{"formula": "trigonal GaSrSiH", "sg": "P3m1, trigonal", "case": "under biaxial strain of +2.4% in the (0001) plane", "xc": "PBEsol on HSE06 bands + SOC", "directionally averaged electron mobility at room temperature [cm²/Vs]": 224.7, "electron mobility (strain-plane average, 300 K) [cm²/Vs]": 301.0, "mobility of electrons along the normal to the strained plane at room temperature [cm²/Vs]": 72.01, "orientation-averaged mobility of holes at room temperature [cm²/Vs]": 283.8, "mean mobility of holes parallel to the strained plane at room temperature [cm²/Vs]": 310.3, "μh (300 K, perpendicular to the strained plane) [cm²/Vs]": 230.7}
{"formula": "NaCl-type strontium sulfide", "case": "under biaxial strain of +0.75% in the (001) plane", "xc": "PBEsol on HSE06 bands + SOC", "directionally averaged electron mobility at room temperature [cm²/Vs]": 52.93, "electron mobility (strain-plane average, 300 K) [cm²/Vs]": 54.14, "mobility of electrons along the normal to the strained plane at room temperature [cm²/Vs]": 50.51}
{"formula": "trigonal AlInScN₃", "sg": "P3m1, trigonal", "xc": "PBEsol on HSE06 bands + SOC", "directionally averaged electron mobility at room temperature [cm²/Vs]": 181.5, "mobility of electrons within the basal plane at room temperature [cm²/Vs]": 187.3, "electron mobility (∥ c, 300 K) [cm²/Vs]": 170.1, "orientation-averaged mobility of holes at room temperature [cm²/Vs]": 84.70, "hole mobility in the ab plane at room temperature [cm²/Vs]": 45.83, "μh,c (300 K) [cm²/Vs]": 162.5}
{"formula": "rock-salt BaTe", "sg": "Fm-3m", "case": "+1% biaxial strain in the (001) plane", "xc": "PBEsol on HSE06 bands + SOC", "directionally averaged electron mobility at room temperature [cm²/Vs]": 52.62, "electron mobility (strain-plane average, 300 K) [cm²/Vs]": 51.84, "mobility of electrons along the normal to the strained plane at room temperature [cm²/Vs]": 54.17}